DFT results

According to DFT-PBEsol, InAlBi2 [Amm2] has a conventional cell volume of 1115 Å³ and a number of atoms in the cell of 32.
At the DFT (r2SCAN) level, tetragonal CuGeSrZn₂ [I4mm] shows a conventional cell volume of 191.1 Å³ and a number of formula units Z of 2.
At the DFT-PBEsol level, ScAlO3 [Pm-3m] shows a unit cell volume (5 atoms) of 47.17 Å³ and a volume per atom of 9.434 Å³.
According to DFT (r2SCAN), tetragonal MgRh₂Sb [I4/mmm] has a unit-cell volume (8 atoms) of 125.2 Å³.